DFT results

NaEuPS$_{4}$ (P2$_{1}$/m) was studied in r²SCAN+U, where its mean spins with what they induce (Eu) equals 6.98 μB.
Within DFT (r2SCAN), Ru$_{2}$PdPt$_{3}$ (P4/mmm) is found to have a mean spins with what they induce (Ru) of 0.84 μB.
LaFePoO$_{6}$ (P$\bar{3}$1c) was studied in r²SCAN+U, where its mean spins with what they induce (Fe) equals 5 μB.
Within DFT (r2SCAN), LaCu3Pd4O12 (Im-3) is found to have a mean spins with what they induce (Cu) of 1.06 μB.
Ac$_{3}$Ni$_{2}$GaO$_{9}$ (P$\bar{3}$m1) was studied in DFT (r2SCAN), where its mean spins with what they induce (Ni) equals 1 μB.
Within DFT (r2SCAN), GdAlO3 (Imma) is found to have a mean spins with what they induce (Gd) of 7 μB.
Within DFT (r2SCAN), Zr$_{3}$FeAl$_{3}$Sn$_{2}$ (P$\bar{6}$2m) (remark: With all its spins parallel, the crystal lies 20 meV per spin above this order in r2SCAN, which is far less than in the model. So its spins don't follow the model, and none of these values can be relied on) is found to have a mean spins with what they induce (Fe) of 1.01 μB.
Y$_{6}$CrGe$_{2}$S$_{14}$ (P1) was studied in DFT (r2SCAN), where its mean spins with what they induce (Cr) equals 3.98 μB.
Within DFT (r2SCAN), orthorhombic MnGeN$_{2}$ is found to have a mean spins with what they induce (Mn) of 4.79 μB.
AgOsCl6 (P42/m) was studied in DFT (r2SCAN), where its mean spins with what they induce (Os) equals 3 μB.
BaInIrO$_{6}$ (P312) was studied in DFT (r2SCAN), where its mean spins with what they induce (Ir) equals 1.83 μB.
Zr$_{2}$TiAl$_{3}$ (P6$_{3}$/mmc) was studied in DFT (r2SCAN), where its mean spins with what they induce (Ti) equals 0.83 μB.
CuAs$_{2}$O$_{6}$ (P4$_{2}$/mnm) was studied in r²SCAN+U, where its mean spins with what they induce (Cu) equals 1 μB.
MnRhSnO$_{6}$ (P4$_{2}$nm) was studied in DFT (r2SCAN), where its mean spins with what they induce (Mn) equals 2.89 μB and its mean spins with what they induce (Rh) equals 0.90 μB.
Within r²SCAN+U, EuGe$_{2}$I$_{6}$ (C2/m) is found to have a mean spins with what they induce (Eu) of 6.97 μB.
Within DFT (r2SCAN), BaFe$_{4}$Sb$_{2}$O$_{12}$ (I4/m) is found to have a mean spins with what they induce (Fe) of 4.84 μB.
Within DFT (r2SCAN), Sr$_{2}$RhF$_{8}$ (C2/m) is found to have a mean spins with what they induce (Rh) of 1 μB.
Within DFT (r2SCAN), LiAc$_{2}$TcO$_{6}$ (P2$_{1}$/c) is found to have a mean spins with what they induce (Tc) of 2 μB.
Within r²SCAN+U+rVV10, Mn$_{2}$PdO$_{6}$ (C2/m) is found to have a mean spins with what they induce (Mn) of 3 μB.
CoRhCuGe (F-43m) was studied in DFT (r2SCAN), where its mean spins with what they induce (Co) equals 1.2 μB.
Na$_{3}$Cd$_{2}$RuO$_{6}$ (C2/m) was studied in DFT (r2SCAN), where its mean spins with what they induce (Ru) equals 2.91 μB.
Within DFT (r2SCAN), LaFeRhSi$_{2}$ (I$\bar{4}$m2) is found to have a mean spins with what they induce (Fe) of 1.58 μB.
Within r²SCAN+U+rVV10, Mg$_{3}$VBr$_{8}$ (R$\bar{3}$m) is found to have a mean spins with what they induce (V) of 3 μB.
Within DFT (r2SCAN), FrRb$_{2}$PtO$_{4}$ (Immm) is found to have a mean spins with what they induce (Pt) of 3 μB.
Within r²SCAN+rVV10, Cs$_{2}$TaI$_{5}$Cl (I4mm) is found to have a mean spins with what they induce (Ta) of 1 μB.
Within DFT (r2SCAN), Cr3S4-type FeTi$_{2}$S$_{4}$ (C2/m) is found to have a mean spins with what they induce (Fe) of 2.14 μB.
CsBiCo$_{2}$Cl$_{8}$ (R$\bar{3}$) was studied in r²SCAN+U+rVV10, where its mean spins with what they induce (Co) equals 3 μB.
CoAl2F9 (C2/m) was studied in r²SCAN+U, where its mean spins with what they induce (Co) equals 4 μB.